{"compound": "Li4Fe2Cr3Ti3O16", "space_group": "P1", "method": "r2SCAN+U", "distance to the convex hull [meV/atom]": 39, "D_calc [g/cm^3]": 4.12}
{"compound": "tetragonal Al8Cu4Th", "space_group": "#139", "method": "DFT (r2SCAN)", "unscreened Drude plasma frequency ħω_p [eV]": 4.30, "unscreened plasma energy (minimum over polarisation directions) [eV]": 4.25, "lowest volume plasmon energy Ep [eV]": 16.09, "LSPR quality factor −ε′/ε″ (λ = 633 nm)": 0.41, "solar absorptance αs (opaque) [%]": 29, "visible light transmittance of a 10 nm film [%]": 15}
{"compound": "Cu2Ga2Te3S", "space_group": "C2", "method": "r2SCAN+rVV10", "avg. Bader charge (Cu) [e]": 0.30, "avg. Bader charge (Ga) [e]": 0.82, "avg. Bader charge (Te) [e]": -0.45, "avg. Bader charge (S) [e]": -0.89}
{"compound": "InNbO4", "space_group": "C2/m", "system": "interstitial H, in the growth that favours it most", "method": "r2SCAN with HSE06 band edges", "remark": "further charges may be stable", "midgap formation energy [eV]": 0.10}
{"compound": "monoclinic Bi3SbS6", "space_group": "#7", "method": "hybrid DFT (HSE06)", "computed VBM–CBM gap [eV]": 0.8}
{"compound": "orthorhombic AlGaY4O", "space_group": "#63", "method": "DFT (r2SCAN)", "formation energy from the elements [eV per atom]": -1.2}
{"compound": "Cs4Ca2Te3S", "space_group": "Cm", "system": "+4.5% shear strain between [001] and [010]", "method": "TASK", "computed Eg^dir [eV]": 4.460}
{"compound": "rhombohedral SnAl2BaO6", "space_group": "#148", "method": "DFT (PBEsol)", "cell volume per atom [Å^3/atom]": 14}
{"compound": "tetragonal GaNiPt2", "space_group": "#123", "method": "DFT (r2SCAN)", "formation energy from the elements [eV per atom]": -0.5}
{"compound": "trigonal Ti4W3Ta2", "space_group": "#164", "method": "BEEF-vdW", "cell volume per atom [Å^3/atom]": 17}
{"compound": "tetragonal Al2MgSiN4", "space_group": "#121", "system": "Sc on the Mg site, Δμ at the growth limit of lowest defect ΔHf", "method": "r2SCAN with HSE06 band edges", "remark": "further charges may be stable", "energy of formation for net charge +1 with the electron chemical potential at the VBM [eV]": -2.23, "energy of formation for net charge 0 with the electron chemical potential at the VBM [eV]": 1.82}
{"compound": "CsLi7(P2O7)2", "space_group": "P-1", "method": "DFT (r2SCAN)", "electron effective mass along a direction 18° from [100] [m0]": 0.53, "me* at 21° from b [m0]": 0.65, "electron effective mass at 18° from [1−11] [m0]": 0.68}
{"compound": "triclinic Cd3HgNa2Te5", "space_group": "#2", "method": "DFT (r2SCAN)", "shear modulus [GPa]": 6, "E [GPa]": 16}
{"compound": "tetragonal BaCoCm2S5", "space_group": "#140", "method": "DFT (r2SCAN)", "DOS effective mass md* of the conduction band [m0]": 1.1, "effective density of states in the conduction band at 300 K [cm^-3]": 3e+19, "energy difference from the first conduction band to the next with the same spin [eV]": 0.48, "hole effective mass mh* [m0]": 0.88, "hole density-of-states effective mass [m0]": 0.85, "Nv at 300 K [cm^-3]": 2e+19}
{"compound": "triclinic IrRu2V", "space_group": "#1", "method": "DFT (r2SCAN)", "unscreened Drude plasma frequency ħω_p [eV]": 4.32, "unscreened plasma energy (minimum over polarisation directions) [eV]": 3.89, "lowest volume plasmon energy Ep [eV]": 10.90, "solar absorptance αs (opaque) [%]": 31, "visible light transmittance of a 10 nm film [%]": 7, "width of the hyperbolic frequency range [eV]": 0.00}
{"compound": "Zn2SiSeS3", "space_group": "P1", "method": "DFT (PBEsol)", "lowest zone-center optical phonon frequency (negative if imaginary) [cm⁻¹]": 90.21}
{"compound": "rhombohedral Bi(01-12) grown on orthorhombic Cu3PSe4(110)", "method": "r2SCAN+rVV10", "remark": "this method failed a lab check: work of separation", "ideal work of separation [J/m^2]": 0.33}
{"compound": "monoclinic AlIn4Ir4B", "space_group": "#12", "method": "PET-OMAD-S (machine-learned potential)", "formation energy from the elements [eV per atom]": -0.3}
{"compound": "δ′-Ti2N", "method": "DFT (r2SCAN)", "Ti 3d PDOS at EF (states/eV/Ti atom)": 0.57, "N 2p PDOS at EF (states/eV/N atom)": 0.040}
{"compound": "monoclinic Cu2Sr4O7", "space_group": "#14", "system": "Cu antisite on the Sr site, Wyckoff 4e, x = 0.29, y = 0.22, z = 0.21, equilibrated with the competing phases the compound would decompose into", "method": "r2SCAN with HSE06 band edges", "midgap formation energy [eV]": 1.83}
{"compound": "tetragonal UCs2TeI5", "space_group": "#107", "method": "r2SCAN+U", "in-plane (ab) electron effective mass [m0]": 3.5, "c-axis electron effective mass [m0]": 18}
{"compound": "orthorhombic Au2LiCsF8", "space_group": "#44", "method": "PET-MAD-S 1.6 (machine-learned potential)", "lowest zone-center optical phonon frequency (negative if imaginary) [cm⁻¹]": -207.4}
{"compound": "monoclinic Cr2Lu2C3", "space_group": "#12", "system": "biaxially strained by +0.8% in the (100) plane", "method": "DFT (PBEsol)", "cell volume per atom [Å^3/atom]": 12}
{"compound": "orthorhombic GaPdAgO4", "space_group": "#74", "method": "hybrid DFT (HSE06)", "computed VBM–CBM gap [eV]": 1.2}